{"compound": "Cu2HgO4", "space_group": "I41/amd", "method": "r2SCAN meta-GGA", "rms atomic displacement of copper per Cartesian direction at 298 K [Å]": 0.104, "rms atomic displacement of mercury per Cartesian direction at 298 K [Å]": 0.147, "rms atomic displacement of oxygen per Cartesian direction at 298 K [Å]": 0.113}
{"compound": "GaCrO3", "space_group": "C2/c", "method": "r²SCAN+U", "rms atomic displacement of gallium per Cartesian direction at 298 K [Å]": 0.062, "rms atomic displacement of chromium per Cartesian direction at 298 K [Å]": 0.056, "rms atomic displacement of oxygen per Cartesian direction at 298 K [Å]": 0.071}
{"compound": "CuIn5S8", "space_group": "C2", "method": "r2SCAN meta-GGA", "rms atomic displacement of copper per Cartesian direction at 298 K [Å]": 0.146, "rms atomic displacement of indium per Cartesian direction at 298 K [Å]": 0.118, "rms atomic displacement of sulfur per Cartesian direction at 298 K [Å]": 0.118}
{"compound": "SnNbMoO6", "space_group": "P42nm", "method": "r²SCAN+U", "rms atomic displacement of tin per Cartesian direction at 298 K [Å]": 0.058, "rms atomic displacement of niobium per Cartesian direction at 298 K [Å]": 0.059, "rms atomic displacement of molybdenum per Cartesian direction at 298 K [Å]": 0.055, "rms atomic displacement of oxygen per Cartesian direction at 298 K [Å]": 0.075}
{"compound": "Ba4ZrN4", "space_group": "P-1", "method": "r2SCAN meta-GGA", "rms atomic displacement of barium per Cartesian direction at 298 K [Å]": 0.112, "rms atomic displacement of zirconium per Cartesian direction at 298 K [Å]": 0.086, "rms atomic displacement of nitrogen per Cartesian direction at 298 K [Å]": 0.131}
{"compound": "RaF2", "space_group": "Fm-3m", "method": "r2SCAN meta-GGA", "rms atomic displacement of radium per Cartesian direction at 298 K [Å]": 0.095, "rms atomic displacement of fluorine per Cartesian direction at 298 K [Å]": 0.121}
{"compound": "barium hexatitanate", "space_group": "P-1", "method": "r2SCAN meta-GGA", "rms atomic displacement of barium per Cartesian direction at 298 K [Å]": 0.095, "rms atomic displacement of titanium per Cartesian direction at 298 K [Å]": 0.072, "rms atomic displacement of oxygen per Cartesian direction at 298 K [Å]": 0.076}
{"compound": "K(H3PO4)(H2PO4)", "space_group": "P21/c", "method": "r2SCAN meta-GGA", "rms atomic displacement of potassium per Cartesian direction at 298 K [Å]": 0.173, "rms atomic displacement of hydrogen per Cartesian direction at 298 K [Å]": 0.197, "rms atomic displacement of phosphorus per Cartesian direction at 298 K [Å]": 0.145, "rms atomic displacement of oxygen per Cartesian direction at 298 K [Å]": 0.181}
{"compound": "Zn2SnSiN4", "space_group": "Pmn21", "method": "r2SCAN meta-GGA", "rms atomic displacement of zinc per Cartesian direction at 298 K [Å]": 0.070, "rms atomic displacement of tin per Cartesian direction at 298 K [Å]": 0.059, "rms atomic displacement of silicon per Cartesian direction at 298 K [Å]": 0.055, "rms atomic displacement of nitrogen per Cartesian direction at 298 K [Å]": 0.065}
{"compound": "NaCaSiO3(OH)", "space_group": "P21", "method": "r2SCAN meta-GGA", "rms atomic displacement of sodium per Cartesian direction at 298 K [Å]": 0.140, "rms atomic displacement of calcium per Cartesian direction at 298 K [Å]": 0.082, "rms atomic displacement of hydrogen per Cartesian direction at 298 K [Å]": 0.138, "rms atomic displacement of silicon per Cartesian direction at 298 K [Å]": 0.072, "rms atomic displacement of oxygen per Cartesian direction at 298 K [Å]": 0.098}
{"compound": "EuCuTeO6", "space_group": "P-31c", "method": "r2SCAN meta-GGA", "rms atomic displacement of europium per Cartesian direction at 298 K [Å]": 0.074, "rms atomic displacement of copper per Cartesian direction at 298 K [Å]": 0.066, "rms atomic displacement of tellurium per Cartesian direction at 298 K [Å]": 0.060, "rms atomic displacement of oxygen per Cartesian direction at 298 K [Å]": 0.084}
{"compound": "D019 MoIr3", "method": "r2SCAN meta-GGA", "rms atomic displacement of molybdenum per Cartesian direction at 298 K [Å]": 0.047, "rms atomic displacement of iridium per Cartesian direction at 298 K [Å]": 0.047}
{"compound": "K2ZnTe2", "space_group": "Ibam", "method": "r²SCAN+rVV10", "rms atomic displacement of potassium per Cartesian direction at 298 K [Å]": 0.165, "rms atomic displacement of zinc per Cartesian direction at 298 K [Å]": 0.139, "rms atomic displacement of tellurium per Cartesian direction at 298 K [Å]": 0.141}
{"compound": "NiMn2O8", "space_group": "P-3", "method": "r²SCAN+U+rVV10", "rms atomic displacement of nickel per Cartesian direction at 298 K [Å]": 0.098, "rms atomic displacement of manganese per Cartesian direction at 298 K [Å]": 0.098, "rms atomic displacement of oxygen per Cartesian direction at 298 K [Å]": 0.128}
{"compound": "NiCoGaO4", "space_group": "P4122", "method": "r²SCAN+U", "rms atomic displacement of nickel per Cartesian direction at 298 K [Å]": 0.060, "rms atomic displacement of cobalt per Cartesian direction at 298 K [Å]": 0.050, "rms atomic displacement of gallium per Cartesian direction at 298 K [Å]": 0.058, "rms atomic displacement of oxygen per Cartesian direction at 298 K [Å]": 0.065}
{"compound": "Sr2CoTaO6", "space_group": "Fm-3m", "method": "r²SCAN+U", "rms atomic displacement of strontium per Cartesian direction at 298 K [Å]": 0.077, "rms atomic displacement of cobalt per Cartesian direction at 298 K [Å]": 0.048, "rms atomic displacement of tantalum per Cartesian direction at 298 K [Å]": 0.049, "rms atomic displacement of oxygen per Cartesian direction at 298 K [Å]": 0.084}
{"compound": "Nb3Ir", "space_group": "Pm-3n", "method": "r2SCAN meta-GGA", "rms atomic displacement of niobium per Cartesian direction at 298 K [Å]": 0.059, "rms atomic displacement of iridium per Cartesian direction at 298 K [Å]": 0.060}
{"compound": "yttrium sesquichloride", "space_group": "C2/m", "method": "r²SCAN+rVV10", "rms atomic displacement of yttrium per Cartesian direction at 298 K [Å]": 0.093, "rms atomic displacement of chlorine per Cartesian direction at 298 K [Å]": 0.107}
{"compound": "calcite-type chromium(III) borate", "method": "r²SCAN+U", "rms atomic displacement of chromium per Cartesian direction at 298 K [Å]": 0.051, "rms atomic displacement of boron per Cartesian direction at 298 K [Å]": 0.061, "rms atomic displacement of oxygen per Cartesian direction at 298 K [Å]": 0.064}
{"compound": "B2 CuZn", "method": "r2SCAN meta-GGA", "rms atomic displacement of copper per Cartesian direction at 298 K [Å]": 0.110, "rms atomic displacement of zinc per Cartesian direction at 298 K [Å]": 0.102}
{"compound": "MoPO4", "space_group": "Cmcm", "method": "r²SCAN+U", "rms atomic displacement of molybdenum per Cartesian direction at 298 K [Å]": 0.060, "rms atomic displacement of phosphorus per Cartesian direction at 298 K [Å]": 0.061, "rms atomic displacement of oxygen per Cartesian direction at 298 K [Å]": 0.081}
{"compound": "SrNi2(AsO4)2", "space_group": "R-3", "method": "r²SCAN+U", "rms atomic displacement of strontium per Cartesian direction at 298 K [Å]": 0.133, "rms atomic displacement of nickel per Cartesian direction at 298 K [Å]": 0.074, "rms atomic displacement of arsenic per Cartesian direction at 298 K [Å]": 0.069, "rms atomic displacement of oxygen per Cartesian direction at 298 K [Å]": 0.094}
{"compound": "α-neodymium metaborate", "method": "r2SCAN meta-GGA", "rms atomic displacement of neodymium per Cartesian direction at 298 K [Å]": 0.065, "rms atomic displacement of boron per Cartesian direction at 298 K [Å]": 0.070, "rms atomic displacement of oxygen per Cartesian direction at 298 K [Å]": 0.086}
{"compound": "Fe2(SeO3)3", "space_group": "P63/m", "method": "r²SCAN+U", "rms atomic displacement of iron per Cartesian direction at 298 K [Å]": 0.123, "rms atomic displacement of selenium per Cartesian direction at 298 K [Å]": 0.116, "rms atomic displacement of oxygen per Cartesian direction at 298 K [Å]": 0.137}
{"compound": "Na2HPO4·H2O", "space_group": "P-1", "method": "r2SCAN meta-GGA", "rms atomic displacement of sodium per Cartesian direction at 298 K [Å]": 0.129, "rms atomic displacement of hydrogen per Cartesian direction at 298 K [Å]": 0.166, "rms atomic displacement of phosphorus per Cartesian direction at 298 K [Å]": 0.095, "rms atomic displacement of oxygen per Cartesian direction at 298 K [Å]": 0.123}
{"compound": "Sr2ZnS3", "space_group": "Pnma", "method": "r2SCAN meta-GGA", "rms atomic displacement of strontium per Cartesian direction at 298 K [Å]": 0.100, "rms atomic displacement of zinc per Cartesian direction at 298 K [Å]": 0.099, "rms atomic displacement of sulfur per Cartesian direction at 298 K [Å]": 0.095}
{"compound": "SrZnV2O7", "space_group": "P21/c", "method": "r2SCAN meta-GGA", "rms atomic displacement of strontium per Cartesian direction at 298 K [Å]": 0.089, "rms atomic displacement of zinc per Cartesian direction at 298 K [Å]": 0.091, "rms atomic displacement of vanadium per Cartesian direction at 298 K [Å]": 0.077, "rms atomic displacement of oxygen per Cartesian direction at 298 K [Å]": 0.107}
{"compound": "LaNi2Si2", "space_group": "I4/mmm", "method": "r2SCAN meta-GGA", "rms atomic displacement of lanthanum per Cartesian direction at 298 K [Å]": 0.070, "rms atomic displacement of nickel per Cartesian direction at 298 K [Å]": 0.092, "rms atomic displacement of silicon per Cartesian direction at 298 K [Å]": 0.083}
{"compound": "CaZnSiO4·H2O", "space_group": "Cc", "method": "r2SCAN meta-GGA", "rms atomic displacement of calcium per Cartesian direction at 298 K [Å]": 0.083, "rms atomic displacement of zinc per Cartesian direction at 298 K [Å]": 0.084, "rms atomic displacement of hydrogen per Cartesian direction at 298 K [Å]": 0.147, "rms atomic displacement of silicon per Cartesian direction at 298 K [Å]": 0.070, "rms atomic displacement of oxygen per Cartesian direction at 298 K [Å]": 0.094}
{"compound": "AuInSe2", "space_group": "I-42m", "method": "r²SCAN+rVV10", "rms atomic displacement of gold per Cartesian direction at 298 K [Å]": 0.152, "rms atomic displacement of indium per Cartesian direction at 298 K [Å]": 0.157, "rms atomic displacement of selenium per Cartesian direction at 298 K [Å]": 0.150}
{"compound": "HgCd3Te4", "space_group": "P-43m", "method": "r²SCAN+rVV10", "rms atomic displacement of mercury per Cartesian direction at 298 K [Å]": 0.187, "rms atomic displacement of cadmium per Cartesian direction at 298 K [Å]": 0.161, "rms atomic displacement of tellurium per Cartesian direction at 298 K [Å]": 0.139}
{"compound": "Ba6Lu2W3O18", "space_group": "R-3m", "method": "r2SCAN meta-GGA", "rms atomic displacement of barium per Cartesian direction at 298 K [Å]": 0.085, "rms atomic displacement of lutetium per Cartesian direction at 298 K [Å]": 0.059, "rms atomic displacement of tungsten per Cartesian direction at 298 K [Å]": 0.057, "rms atomic displacement of oxygen per Cartesian direction at 298 K [Å]": 0.094}